Compound & Symmetry & Functional & Elastic stiffness coefficient c$_{44}$ [GPa] & Poisson's ratio ν$_H$ in the Hill approximation & Speed of sound (longitudinal, polycrystalline) [km/s] & Transverse elastic wave velocity in the polycrystal [km/s] & Debye temperature from elastic constants [K] \\
\hline
Pb$_2$CaNAs & P4/mmm, no. 123 & PET-OMat-S (machine-learned potential) & 18.44 & 0.357 & 3.199 & 1.507 & 174.5 \\
AlCo6P4 & P-6m2 & PET-OMat-S (machine-learned potential) & 65.30 & 0.331 & 6.769 & 3.401 & 507.3 \\